r2SCAN+D4 run on LaPO4 (P21/c) finished: volume of the conventional unit cell (Z = 4) = 305.5 Å³, volume per atom = 12.73 Å³
HSE06 run on NbMoGe4 (C2/m, no. 12) finished: volume of the conventional unit cell (12 atoms) = 185.3 Å³
optPBE-vdW run on AuAgIn4 (P4/mmm, no. 123) finished: cell volume (Z = 1) = 154.4 Å³, volume per atom = 25.73 Å³
PBEsol+D3 run on SiGeBi2Te6 (P31m, no. 157) finished: unit-cell volume (10 atoms) = 312.4 Å³